DFT results

TaRuAs (space group Pnma) | r²SCAN | CIELAB lightness L*: 79 | CIELAB a*: -1 | color parameter b*: 2 | CIE 1976 a,b chroma: 3
SrRh$_2$Ga$_5$ (space group Immm) | r²SCAN | CIELAB lightness L*: 81 | CIELAB a*: 0.00 | color parameter b*: 3 | CIE 1976 a,b chroma: 3